the RPA on the volume (on r²SCAN's orbitals) run on BiIn3Te2 in P-3m1, #164 finished: equilibrium volume V_0 within the random phase approximation (RPA) = 29.54 Å3/atom
the RPA on the volume (on r²SCAN's orbitals) run on Th2Cu2Sn in P4/mbm finished: equilibrium volume V_0 within the random phase approximation (RPA) = 22.60 Å3/atom